Calculated properties

CdSmTl [P6₃/mmc] by r2SCAN -> rigidity modulus 36.8 GPa, Young's modulus 92.2 GPa, transverse contraction ratio 0.25, mass per unit volume 9.94 g/cm3, modulus of hydrostatic compression 59.8 GPa, universal anisotropy factor A_U 0.32
Ca₈NiZn₂ [C2/m] by r2SCAN -> rigidity modulus 8.2 GPa, Young's modulus 21.8 GPa, transverse contraction ratio 0.33, mass per unit volume 2.30 g/cm3, modulus of hydrostatic compression 21.2 GPa, universal anisotropy factor A_U 4.8